First-principles data

Q: What does PET-OMAD-S (machine-learned potential) give for In4B3As7 (No. 160)?
A: The cell volume V (hexagonal axes) is 906.9 Å³ and the number of formula units Z is 3.

Task: estimate the r²SCAN result for Ir4AcLu3 (No. 123).
Answer: cell volume V (8 atoms) 160.6 Å³

Task: estimate the r2SCANh result for L21 SnTiCo2.
Answer: cell volume V (16 atoms) 223.2 Å³

Task: estimate the r²SCAN result for lithium hexafluoroarsenate(V) (No. 225).
Answer: cell volume V (Z = 4) 422.1 Å³